Calculated properties

When orthorhombic SnPtSe4 (Imma, orthorhombic) is calculated with PET-OMAD-S (machine-learned potential), the cell volume V (24 atoms) is 594.1 Å³.
When trigonal YGaN2 (P-3m1, trigonal) is calculated with PBEsol, the cell volume V is 142.6 Å³ and the number of atoms in the cell is 12.
When ScMnPd6 (Fm-3m) is calculated with PBE, the cell volume V is 497.6 Å³, the number of formula units Z is 4 and the volume per atom is 15.55 Å³.
When K2HgSnSe4 (I-42m) is calculated with HSE06, the cell volume V (16 atoms) is 473.9 Å³.